Calculated properties

r2SCAN run on NaCaIn4 (space group P-6m2) finished: resistivity at 300 K of a square wire 8 nm wide in r2SCAN = 36.1 μΩ cm
r2SCAN run on Heusler ScPd2Sn finished: resistivity at 300 K of a square wire 8 nm wide in r2SCAN = 64.3 μΩ cm